crystal & symmetry & theory & remark & net magnetic moment [μB/formula unit] \\
\hline
cubic CaVO₃ & Pm3̄m, cubic & r2SCAN meta-GGA & another spin order may be lower & 0.98 \\
manganese telluride & I4̄m2, tetragonal & DFT (PBEsol) & - & 0.00 \\
LaMgSiAs & P3̄m1, trigonal & DFT (PBEsol) & - & 0.00 \\
CrTaNbO₆ & P4₂nm, tetragonal & r2SCAN+U & - & 0.00 \\
zinc silicon arsenide & Pna2₁, orthorhombic & r2SCAN+rVV10 & - & 0.00 \\
Li7CuF8 & Fm-3m & r2SCAN meta-GGA & - & 0.00 \\
potassium tetrafluoroaurate & I4/mcm, tetragonal & r2SCAN meta-GGA & - & 0.00 \\
TaVPd₄Ni₂ & C222, orthorhombic & DFT (PBEsol) & - & 0.46 \\
CdInPS & R3m, rhombohedral & r2SCAN meta-GGA & - & 0.00 \\
TiTa₂Fe₈Al & P3m1, trigonal & r2SCAN meta-GGA & - & 15.09 \\
RaTeI & Pma2, orthorhombic & r2SCAN+rVV10 & - & 0.00 \\
GdHIF & R3̄m, rhombohedral & r2SCAN meta-GGA & - & 0.00 \\
Zr₅H₄S₂ & I4/mmm, tetragonal & r2SCAN meta-GGA & - & 0.00 \\
Ca₃NdMn₄O₁₂ & Pm, monoclinic & r2SCAN meta-GGA & 4f moments left out & 13.0 \\
ScBe2 & P6/mmm & r2SCAN meta-GGA & - & 0.00 \\
SrNpAs2 & R-3m & r2SCAN+rVV10 & - & 0.00 \\
Dy₂Ni₂Te & P6̄m2, hexagonal & LDA+U+SOC & another spin order may be lower & 10.31 \\
Ba2La4CuPtO10 & Cmmm & r2SCAN+U & the magnetic order is undecided & 1.00 \\
CsRbMn₂Br₆ & P6̄m2, hexagonal & r2SCAN+SOC & not the ground state & 10.00 \\
Na₃Pt₇B₂ & R3̄m, rhombohedral & r2SCAN meta-GGA & - & 0.00 \\
K₂MnTiCl₆ & Pmc2₁, orthorhombic & r2SCAN+U+rVV10 & - & 0.00 \\
K₃Sr₂USe₆ & C2/m, monoclinic & r2SCAN+rVV10 & - & 0.00 \\
CeNiScSe3 & Cmcm & r2SCAN meta-GGA & - & 1.00 \\
gold difluoride & C2/m, monoclinic & HSE06 hybrid DFT & - & 0.00 \\